Simulation summary

r²SCAN predicts that rhombohedral Al3HfPd4 (space group R-3m, No. 166) (ε_biax = -3% in the (0001) plane) has a lattice strain perpendicular to the (0001) planes of 5.030 %. r²SCAN gives trigonal ordered Sc0.25Al0.75N (space group P3m1, No. 156) (ε_biax = +1% in the (0001) plane) a lattice strain perpendicular to the (0001) planes of -0.779 %. HSE06+D3 gives hexagonal S2Zr (space group P63mc, No. 186) (ε_biax = -1% in the (0001) plane) a lattice strain perpendicular to the (0001) planes of 0.471 %. PBEsol predicts that Ce2O2S (space group P-3m1) (+2% biaxial strain in the (0001) plane) has a lattice strain perpendicular to the (0001) planes of -1.533 %. r²SCAN gives MgCdHg2Se4 (space group P3m1) (-2% biaxial strain in the (0001) plane) a lattice strain perpendicular to the (0001) planes of 1.810 %. r²SCAN gives trigonal S2TeZn3 (space group P3m1, No. 156) (ε_biax = -1.5% in the (0001) plane) a lattice strain perpendicular to the (0001) planes of 0.897 %.